Simulation summary

We ran rSCAN on Ta$_{3}$W$_{4}$ (R3m) and found that its DOS near E$_{F}$ (about ±0.2 eV) is 0.577 states/eV per atom. When C$_{12}$H$_{22}$CoO$_{6}$ (P$\bar{1}$) is calculated with r²SCAN+rVV10, the asymptotic Curie temperature is -0.68 K. When Mn3Se2S4 (P21/c) is calculated with r2SCAN, the E$_{f}$ is -0.67 eV per atom. We ran r2SCAN on Ca$_{2}$Rh$_{2}$Al (Immm) and found that its bulk modulus K is 80 GPa. When NbFeRuAl (F-43m) (at 600 K) is calculated with r2SCAN, the median mean free path of heat-carrying phonons is 36 nm, the median group speed of heat-conducting phonon modes is 3.6 km/s and the median τ of heat-carrying phonons is 8.3 ps. We ran r²SCAN with HSE06 band edges on rhodium in contact with InGaP$_{2}$ (001) (remark: this method failed a lab check: a barrier's change between two contacts on one III–V crystal; this method failed a lab check: a barrier's change between two nitrides or other such compounds on Si or Ge) and found that its barrier height Φ$_{Bn}$ is 0.93 eV and its barrier height Φ$_{Bp}$ is 0.81 eV. When ordered Mg$_{0.5}$Cd$_{0.5}$S (P1) is calculated with r2SCAN, the E_above_hull is 76 meV atom⁻¹, the crystal binding energy relative to isolated atoms is 3.34 eV per atom and the density ρ is 3.57 g/cm3. We ran PET-OMat-S (machine-learned potential) on Ba$_{3}$As$_{2}$ (P$\bar{3}$m1) and found that its cell volume per atom is 39.2 Å³/atom. When BaYPt$_{2}$Zn$_{2}$ (P$\bar{3}$m1) is calculated with r2SCAN, the absorptive part of the interband relative permittivity at 0.5 eV is 36, the absorptive part of the interband relative permittivity at 0.75 eV is 26, the absorptive part of the interband relative permittivity at 1 eV is 23, the absorptive part of the interband relative permittivity at 1.25 eV is 21, the absorptive part of the interband relative permittivity at 1.5 eV is 18 and the absorptive part of the interband relative permittivity at 2 eV is 15. We ran r2SCAN on LaMg$_{11}$Ag (C2/m) and found that its stiffness coefficient c$_{11}$ is 85.3 GPa, its stiffness coefficient c$_{12}$ is 19.6 GPa, its stiffness coefficient c$_{13}$ is 21.3 GPa, its stiffness coefficient c$_{22}$ is 83.5 GPa, its stiffness coefficient c$_{23}$ is 29.3 GPa and its stiffness coefficient c$_{33}$ is 81.8 GPa. When Fe$_{12}$O$_{13}$ (P$\bar{1}$) is calculated with r²SCAN+U, the largest atom-resolved magnetic moment is 3.90 μ_B, the spontaneous magnetization is 0.00 T and the energy of the lowest non-ferromagnetic order relative to the ferromagnetic state is -45 meV per magnetic atom. We ran G0W0 from r²SCAN on KLiBi2S4 (R-3m) and found that its calculated electronic energy gap E$_{g}$ in the G0W0 approximation is 2.34 eV. When a hafnium atom occupying a tantalum lattice site in barium tantalum fluoride BaTaF₇ (No. 205) is calculated with r²SCAN with HSE06 band edges, the 0–0 transition energy for electron capture starting from charge state 0 is 6.14 eV, the reorganization energy for electron capture by the q = 0 defect is 2.43 eV, the mean phonon energy ħω for electron capture at q = 0 is 48 meV, the S (Huang–Rhys, lower bound) for e⁻ capture at q = 0 is 50.1 and the vertical emission energy for radiative electron capture by the 0 state is 3.72 eV. When O on Sb's site in Ca3SbBO3 (P63/mmc) is calculated with r²SCAN with HSE06 band edges, the number of unpaired spins in charge state +1 is 0.00, the number of unpaired spins in charge state 0 is 1 and the number of unpaired spins in charge state -1 is 0.00. We ran r2SCAN on Sr2MgAu2Zn (Ibam) and found that its magnitude of the Mg quadrupole coupling constant is 1.68 MHz, its highest-frequency Mg NQR line is 0.477 MHz, its V$_{zz}$(Zn) is 0.81 ×10²¹ V/m², its EFG asymmetry parameter η at the Zn site is 0.31, its magnitude of the Zn quadrupole coupling constant is 2.37 MHz and its highest-frequency Zn NQR line is 0.699 MHz. We ran HSE06 on C32H26CuN8O10 (P-1) and found that its calculated smallest direct band-gap energy E$_{g}$,dir is 3.80 eV. We ran r2SCAN on B on Si's site next to B on Si's site in HfSiO4 (I41/amd) and found that its metastable (−1/−2) defect level above the top of the valence band is 0.85 eV. When neutral interstitial Ge in Sr$_{2}$AgGe$_{2}$ (C2/m) (30-atom host supercell, chemical potentials taken from the elemental phases) is calculated with PET-OMAD-S (machine-learned potential), the E$_{form}$ is 0.95 eV. When In2 S1 Se1 Te1 (No. 9) is calculated with LDA (remark: doubtful: it includes the strain energy of another functional's geometry), the E$_{f}$ is -0.41 eV per atom. We ran r2SCAN on Mg$_{2}$RhPd (P4/mmm) and found that its Rh 4d partial density of states at the Fermi level per eV per Rh atom is 0.35 and its Pd 4d partial density of states at the Fermi level per eV per Pd atom is 0.095. When ScAg6Si2 (P4/mmm) is calculated with r2SCAN, the absorptive part of the interband relative permittivity at 3 eV is 9.6 and the absorptive part of the interband relative permittivity at 5 eV is 6.0. When C$_{18}$H$_{12}$N$_{4}$ (P$\bar{1}$) ((001)-plane biaxial strain: +1.5%) is calculated with HSE06+D3, the conduction-band effective mass is 1.70 mₑ. We ran r2SCAN on Ag$_{2}$ZnSiS$_{4}$ (Pc) (remark: signs depend on the cell's orientation) and found that its purely electronic Pockels coefficient r11 is 1.54 pm/V, its purely electronic Pockels coefficient r21 is -0.64 pm/V, its purely electronic Pockels coefficient r62 is -0.61 pm/V, its purely electronic Pockels coefficient r53 is -0.58 pm/V, its purely electronic Pockels coefficient r31 is -0.59 pm/V and its purely electronic Pockels coefficient r23 is 0.61 pm/V. When the barium manganese indium sulfide Ba₂MnInS₅ (No. 36) is calculated with r²SCAN+rVV10, the E_above_hull is 83 meV atom⁻¹, the crystal binding energy relative to isolated atoms is 4.43 eV per atom and the density ρ is 4.46 g/cm3. We ran r2SCAN on La4NiIn (C2/c) and found that its magnitude of the In quadrupole coupling constant is 139 MHz and its highest-frequency In NQR line is 21.8 MHz. We ran r²SCAN+U on the (01-12) surface of ZnWF6 (R-3) (ending in half a plane of F over 2 F and ZnW) and found that its surface relaxation Δz of the outer F atoms (relative to the slab center, outward positive) is 0.04 Å. When the K$_{0.5}$Na$_{0.5}$Ta$_{0.5}$Nb$_{0.5}$O$_{3}$/Na$_{0.5}$K$_{0.5}$NbO$_{3}$ heterojunction (substrate: K$_{0.5}$Na$_{0.5}$Ta$_{0.5}$Nb$_{0.5}$O$_{3}$(001)) is calculated with a dielectric-dependent hybrid + spin-orbit coupling (remark: this method failed a lab check: barrier for electrons), the conduction band offset (Na0.5K0.5NbO3 relative to K0.5Na0.5Ta0.5Nb0.5O3) is -0.302 eV. We ran r2SCAN on Ga3Al8 (C2/m) and found that its hyperbolic bandwidth is 0.00 eV and its average interband ε₂ between 800 and 2500 nm is 65. We ran r2SCAN on PdAs2 (C2/c) (at 600 K) and found that its median speed of the phonons responsible for heat conduction along the easiest heat-flow direction is 2.0 km/s and its median lifetime of heat-carrying phonons along the direction of highest thermal conductivity is 19 ps. When palladium monosilicide (101) [Pnma] deposited on zinc pyrovanadate (111) [C2/m] is calculated with r²SCAN+rVV10 (remark: this method failed a lab check: work of separation), the ideal work of separation (W$_{sep}$) is 0.894 J m⁻². When DyRhGe$_{2}$ (Immm) is calculated with r2SCAN, the ρλ along the worst axis is 69.3 ×10⁻¹⁶ Ω m². When Rb$_{2}$InGe$_{4}$As$_{7}$ (Cm) is calculated with r2SCAN, the E$_{f}$ is -0.30 eV per atom.